First-principles data

formula; space group; functional; result
MnSnSe4; C2/m; r2SCAN+rVV10; "volume of the conventional unit cell 285.5 Å³; number of formula units Z 2"
GaAl₂MoTe₆ (gallium aluminum molybdenum telluride); P1, No. 1; r2SCAN+rVV10; "volume of the conventional unit cell 2424 Å³; number of formula units Z 8"
NiCo₂Sn₂ intermetallic; Pmma, No. 51; DFT (PBEsol); "cell volume 145.6 Å³; number of atoms in the cell 10"
K₂AuP (potassium gold phosphide); Cmcm, No. 63; DFT (PBE); "volume of the conventional unit cell (16 atoms) 466.3 Å³; volume per atom 29.15 Å³"
AgHTe; P2₁/m, No. 11; vdW-DF3-opt2; unit cell volume (6 atoms) 121.3 Å³
MgAg2SiTe4; I-4; DFT (PBEsol); unit cell volume (Z = 2) 485.5 Å³
AgMgPt₂O₆ (silver magnesium platinum oxide); Cmmm, No. 65; DFT (r2SCAN); "unit-cell volume 230.2 Å³; number of formula units Z 2; volume per atom 11.51 Å³"
LaIr₃B₂ (lanthanum iridium boride); P6/mmm, No. 191; DFT (r2SCAN); "conventional cell volume (6 atoms) 83.28 Å³; volume per atom 13.88 Å³"